Simulation summary

Calculations on Nb6Pd3Au in Amm2 with PET-OMat-S (machine-learned potential) yield a lowest optical phonon at the zone centre (negative if imaginary) of 50.76 cm⁻¹.

Calculations on ordered Ba0.75Sr0.25O in Cmmm with GW (G0W0@r²SCAN) yield a theoretical band gap of 4.0 eV.

Calculations on pyrochlore Lu2Ti2O7 in Fd-3m with DFT-r2SCAN yield a depth of the self-trapped electron's level of 1.58 eV, an electron self-trapping energy of 0.51 eV and a depth of the level of an electron self-trapped on Ti of 1.58 eV.

With DFT-r2SCAN, we obtain for UCoSn in P-62m an interband ε2 (3 eV) of 16 and an interband ε2 (5 eV) of 10.

Calculations on Sr4Cu3Ga in Pmm2 with DFT-r2SCAN yield a mean Bader charge (Sr) of 1.22 e, a mean Bader charge (Cu) of -1.21 e and a mean Bader charge (Ga) of -1.27 e.

With DFT-r2SCAN, we obtain for YMg4Co in Pmma an elastic constant (C44) of 41.9 GPa, an elastic constant (C55) of 33.7 GPa and an elastic constant (C66) of 54.4 GPa.

Calculations on Ni on Te's site in amorphous TeO2 (mean over sites) with DFT-r2SCAN (remark: the same calculation in HSE06 failed its lab check; a learned potential made the glass) yield a transition level above valence band (+1/0) of 0.71 eV, a transition level above valence band (0/-1) of 1.26 eV, a transition level above valence band (-1/-2) of 0.84 eV, a transition level above valence band (-2/-3) of 2.51 eV and a transition level above valence band (0/-2) of 1.05 eV.

With r²SCAN+rVV10 shifted to the HSE06 gap, we obtain for Sr2SnAsP in P21/m a theoretical onset above band gap of 0.38 eV, an onset of direct absorption at 10 per μm of 2.07 eV, a direct absorption at 589 nm of 11 per μm and an efficiency of an ideal solar cell 0.5 μm thick by direct absorption of 17.3 %.

In experiments on Ni on BeO, the work of adhesion is 0.187 J/m² (liquid metal). Calculations on nickel(001)/beryllium oxide (11−20) (wurtzite type) with r²SCAN+rVV10 (remark: this method failed a lab check: a work of adhesion's change between two substrates) yield a work of separation of 1.14 J/m², a work of adhesion (at most twice the metal's surface energy) of 1.14 J/m² and a contact angle of 128 degrees.

Calculations on Ge2S3 in Pnma with a thermal average over PBEsol's bands (fitted to HSE06's) yield a holes' conductivity mass on HSE06's bands of 0.734 mₑ.

Calculations on NiPd7Pt4 in P-3m1 with DFT-r2SCAN yield a plasma frequency of 6.10 eV, a rms Fermi velocity of 3.96 ×10⁵ m/s, a resistivity times mean free path of 6.69 ×10⁻¹⁶ Ω m², a lowest plasma frequency of 3.93 eV, a highest plasma frequency of 6.94 eV and a resistivity times mean free path along best axis of 5.14 ×10⁻¹⁶ Ω m².

With DFT-PBEsol, we obtain for CoB in Pnma (+1.5% biaxial strain in the (010) plane) a lowest optical phonon at the zone centre (negative if imaginary) of 199.7 cm⁻¹.

With DFT-r2SCAN, we obtain for CoMnSe2 in P-4m2 a volume of 23 Å³ per atom.

With DFT-r2SCAN, we obtain for ordered Hf0.5Ti0.5Zn in Fm-3m a colour CIELAB (L*) of 77, a colour CIELAB (a*) of 2, a colour CIELAB (b*) of 2 and a colour CIELAB (C*) of 2.

Calculations on Sc5Ni4Au in P4/mmm with DFT-r2SCAN yield a unscreened plasma energy of free electrons of 6.04 eV, a least unscreened plasma energy over polarisations of 5.68 eV, a lowest plasmon of 12.78 eV, a plasmonic quality −ε1/ε2 at 633 nm of 0.16, a sunlight absorbed by an opaque piece of 40 % and a daylight through a 10 nm film of 50 %.

Calculations on VS2 in R3m with r²SCAN with spin–orbit coupling yield a magnetic anisotropy constant of -0.40 MJ/m³ and a magnetic anisotropy energy of -0.13 meV per magnetic atom.

With GFN1-xTB (tight binding), we obtain for 3R-WS2 in R3m (+2.4% shear strain between [11-20] and [1-100]) a lowest optical phonon at the zone centre (negative if imaginary) of 306.6 cm⁻¹.

With DFT-r2SCAN, we obtain for Ta2IrPd in P4/mmm an electrons per atom (filled shells, Ta 5d) of 4.0, a band centre from the Fermi level (filled shells, Ta 5d) of -2.68 eV, an electrons per atom (filled shells, Ir 5d) of 7.8, a band centre from the Fermi level (filled shells, Ir 5d) of -3.60 eV, an electrons per atom (filled shells, Pd 4d) of 9.1 and a band centre from the Fermi level (filled shells, Pd 4d) of -3.90 eV.

With HSE06+BSE, we obtain for BaTiAs2O8 in P-3 a binding energy of the lowest direct exciton of 1.038 eV, an energy of the lowest bright exciton of 3.602 eV, an onset of strong absorption (10 per μm) of 3.770 eV, a reflectance at 589 nm of 11.84 % and a refractive index at 589 nm of 2.049.

With DFT-r2SCAN, we obtain for TiNiRuGa in F-43m an interband ε2 (3 eV) of 23 and an interband ε2 (5 eV) of 11.

Calculations on a Zn-on-Se antisite in ordered Mg0.5Zn0.5Se in R3m (site 3a at 0 0 0.13) with DD-RSH-CAM yield a transition level above valence band (+2/+1) of 2.09 eV, a transition level below conduction band (+2/+1) of 1.48 eV, a transition level above valence band (+1/0) of 2.47 eV, a transition level below conduction band (+1/0) of 1.11 eV, a transition level above valence band (0/-1) of 3.13 eV and a transition level below conduction band (0/-1) of 0.44 eV.

With DFT-r2SCAN, we obtain for PoO(SeO3) in Ima2 an energy above hull of 0.0 meV/atom, a cohesive energy of 3.64 eV/atom, a density of 6.23 g/cm³ and a formation energy with spin-orbit coupling of -0.847 eV/atom.

Calculations on LiNi2Pd9Te2 in P4/mmm with DFT-r2SCAN yield a bulk modulus of 134 GPa.

With DFT-PBEsol, we obtain for ordered MgGa1.5Al0.5O4 in R3m (-1.5% biaxial strain in the (0001) plane) a theoretical smallest direct gap of 3.259 eV.